DFT results

r²SCAN run on PbPuO₄ [Pbcm, #57] finished: μ_0M_s = 0.26 T
r²SCAN run on Y₂Se₂S [Cmcm, #63] finished: incompressibility = 74 GPa
r²SCAN run on SrRh2O4 [Pnma] finished: calculated Eg = 0.96 eV
r²SCAN run on Cd₃InGa₂As₃S₃ [Pmm2, #25] finished: volume per atom = 24.9 Å³ per atom